Na2SrAsH (space group P4/mbm) by an optimally tuned hybrid (PBE-based, with a spin-orbit correction) -> calculated difference between the minimum direct gap and the fundamental gap with the optimally tuned hybrid functional 0.00 eV
LiF (space group #225) by an optimally tuned hybrid (PBE-based) -> calculated difference between the minimum direct gap and the fundamental gap with the optimally tuned hybrid functional 0.00 eV, tuned percentage of short-range HF exchange 47.3 %, Wannier spread Ω of the orbital used for tuning 0.57 Å²
zinc-blende AlSb by an optimally tuned hybrid (PBE-based, with a spin-orbit correction) -> calculated difference between the minimum direct gap and the fundamental gap with the optimally tuned hybrid functional 0.54 eV